DFT results

Ag3Pd6Te (#12) / r²SCAN / unit cell volume: 324.2 Å³ / number of atoms in the cell: 20
GeAl (#65) / PBEsol / unit cell volume (4 atoms): 69.65 Å³
C12H12Na2O14Rb2 (#2) / r2SCAN+rVV10 / unit cell volume (42 atoms): 447.7 Å³
Al2PAsO8 (Cmmm) / PBEsol / unit cell volume: 205.3 Å³ / number of atoms in the cell: 24
YInN2 (C2/m) / MACE-MPA-0 (machine-learned potential) / unit cell volume: 335.4 Å³ / number of formula units Z: 6
Ba2AlSnAs (P21/m) / r²SCAN / unit cell volume (Z = 2): 364.8 Å³
In2GeBr2I2 (C2/m) / PBEsol / unit cell volume: 463.0 Å³ / number of formula units Z: 2 / volume per atom: 33.07 Å³
MoVC (#157) / r²SCAN / unit cell volume: 104.5 Å³ / number of formula units Z: 3
SnSF2 (P4/mmm) / PET-OMAD-S (machine-learned potential) / unit cell volume: 83.59 Å³ / number of atoms in the cell: 4
TlLi3Cl6 (#146) / r²SCAN / unit cell volume (hexagonal axes, Z = 3): 637.5 Å³
cobalt digermanide (CoGe2) (#64) / PBE / unit cell volume (Z = 8): 356.5 Å³
GaSiO3 (#96) / r²SCAN / unit cell volume: 546.4 Å³ / number of atoms in the cell: 40